Computed values

Ti2WCo9 (space group R3m, rhombohedral) was studied in r2SCAN, where its spin polarisation of the current equals -16 %, its lowest plasma frequency of any direction equals 2.51 eV, its highest plasma frequency of any direction equals 2.84 eV, its resistivity times mean free path equals 17.5 10⁻¹⁶ Ω m², its resistivity times mean free path, along the best axis equals 17.1 10⁻¹⁶ Ω m² and its resistivity times mean free path, along the worst axis equals 17.7 10⁻¹⁶ Ω m². Within r2SCAN, D019 Fe3Ge is found to have a spin polarisation of the current of 68 %, a lowest plasma frequency of any direction of 4.46 eV, a highest plasma frequency of any direction of 5.51 eV, a resistivity times mean free path of 11.3 10⁻¹⁶ Ω m², a resistivity times mean free path, along the best axis of 8.9 10⁻¹⁶ Ω m² and a resistivity times mean free path, along the worst axis of 13.2 10⁻¹⁶ Ω m².